Calculated properties

Task: estimate the DFT-PBEsol result for monoclinic Cs₂LiInI₄ (space group No. 10) (remark: doubtful).
Answer: hole effective mass (harmonic mean over directions) 0.744 m0